Computed values

Ta2Al [P63/mmc] | vdW-DF3-opt2 | cell volume: 101.4 Å³ | number of atoms in the cell: 6
InGa$_{2}$Sb$_{3}$ [I-4m2] | revTPSS | conventional cell volume (Z = 2): 369.7 Å³
Ti$_{2}$MnAu$_{9}$ [P4/mmm] | optPBE-vdW | unit cell volume (12 atoms): 215.0 Å³
SiIn [I-4m2] | PET-OMat-S (machine-learned potential) | unit-cell volume (Z = 2): 86.47 Å³
Y$_{2}$CoNi$_{3}$Si$_{3}$Ge [P-4m2] | GGA-PBEsol | cell volume: 146.0 Å³ | number of formula units Z: 1
AuInSeTe [R3m] | GGA-PBEsol | unit cell volume (hexagonal axes, Z = 3): 354.9 Å³
RuRh2Co2 [I4/mmm] | PET-OMat-S (machine-learned potential) | unit cell volume (10 atoms): 128.4 Å³ | volume per atom: 12.84 Å³
alpha-MgH2 [P42/mnm] | PET-OMAD-S (machine-learned potential) | unit cell volume (6 atoms): 60.13 Å³ | volume per atom: 10.02 Å³
L12 HfIr$_{3}$ | HSE | conventional cell volume (Z = 1): 60.74 Å³
MgCd$_{2}$Se$_{3}$ [I-4m2] | PET-OMat-S (machine-learned potential) | unit cell volume: 346.4 Å³ | number of formula units Z: 2
Na2Ta2Se3Te [Cm] | GGA-PBEsol | volume of the unit cell: 335.4 Å³ | number of formula units Z: 2 | volume per atom: 20.96 Å³
Sc3RhZn2 [P4/mmm] | r2SCAN+D3(BJ) | unit cell volume: 104.8 Å³ | number of atoms in the cell: 6
alpha-iron | EAM (force field) | volume of the conventional unit cell (2 atoms): 23.54 Å³
PbSi2Ge3 [Cm] | GGA-PBE | cell volume (Z = 4): 608.4 Å³
AgBaIrH$_{6}$ [F-43m] | GGA-PBEsol | unit cell volume (36 atoms): 418.2 Å³
U$_{2}$CP [R-3m] | r²SCAN | unit cell volume (hexagonal axes, 12 atoms): 230.5 Å³
Ruddlesden-Popper Ca$_{3}$Ti$_{2}$O$_{7}$ | HSEsol | cell volume (Z = 4): 554.9 Å³
α-molybdenum diboride | GGA-PBEsol | volume of the unit cell (Z = 1): 25.87 Å³
Al$_{2}$TeSe$_{2}$ [Imm2] | HSE06+D3 | cell volume: 256.5 Å³ | number of formula units Z: 2
InGa$_{3}$N$_{3}$As [P3m1] | GGA-PBEsol | unit-cell volume: 118.8 Å³ | number of formula units Z: 1
BaCu$_{2}$FeS$_{4}$ [I-42m] | SevenNet-0 (machine-learned potential) | cell volume: 339.6 Å³ | number of formula units Z: 2
Hf4Zr9N14 [P-3m1] | r²SCAN | cell volume: 325.9 Å³ | number of formula units Z: 1
BaMg$_{2}$Si$_{2}$ [I4/mmm] | GGA-PBEsol | cell volume (10 atoms): 232.4 Å³
Sn$_{3}$SeTe$_{2}$ [Immm] | AM05 | conventional cell volume (12 atoms): 364.5 Å³ | volume per atom: 30.37 Å³